First-principles data

Crystal, Space group, Theory, Unit cell volume (22 atoms) [Å³]
Ni5O6, "C2/m, #12", r²SCAN, 208.3